When tetragonal ZnIr₂V (P4/mmm, no. 123) is calculated with DFT (r2SCAN), the bulk elastic modulus is 247 GPa.

When rhombohedral Tl₂MgTe₄ (R3̄m, no. 166) is calculated with rVV10, the bulk elastic modulus is 27 GPa.

When tetragonal Sn₂La₂Ca (P4/mbm, no. 127) is calculated with DFT (r2SCAN), the bulk elastic modulus is 51 GPa.

We ran DFT (r2SCAN) on Zr3C2Bi (P63/mmc) and found that its bulk elastic modulus is 147 GPa.

We ran DFT (PBEsol) on cubic Zn₂MnNb₃C (Fd3̄m, no. 227) and found that its bulk elastic modulus is 189 GPa.

When rhombohedral Pt₂NiSi₄ (R3̄m, no. 166) is calculated with DFT (r2SCAN), the bulk elastic modulus is 176 GPa.

We ran r2SCAN+rVV10 on triclinic C₁₃H₂₁NaO₄ (P1, no. 1) and found that its bulk elastic modulus is 12 GPa.

When rhombohedral AlAgCu₂Sc₄ (R3̄m, no. 166) is calculated with DFT (r2SCAN), the bulk elastic modulus is 89 GPa.

When tetragonal Ga₆TiSc (P4/mmm, no. 123) is calculated with DFT (r2SCAN), the bulk elastic modulus is 94 GPa.

When Hf2Ta2Ru (I4/mmm) is calculated with DFT (r2SCAN), the bulk elastic modulus is 171 GPa.

We ran DFT (r2SCAN) on monoclinic Bi₆ZrO₁₆P₂ (C2, no. 5) and found that its bulk elastic modulus is 62 GPa.

When orthorhombic ordered Mo₀.₅W₀.₅Pt₂ (Pmmm, no. 47) (1:1 superlattice) is calculated with EAM (force field), the bulk elastic modulus is 198 GPa.